{"formula": "ScAlN2(100) (Pmc21) [wurtzite (11-20)] with an AlN(10-10) (P63mc) overlayer", "xc": "r2SCAN+rVV10", "W_sep [J/m2]": 2.06, "shortest interatomic distance across the interface [Å]": 1.88, "interface dipole potential step ΔV [eV]": 0.732}
{"formula": "PrN(100) (Fm-3m) with a TaAs2(20-1) (C2/m) overlayer", "xc": "r2SCAN+rVV10", "remark": "this method failed a lab check: work of separation", "W_sep [J/m2]": 1.06}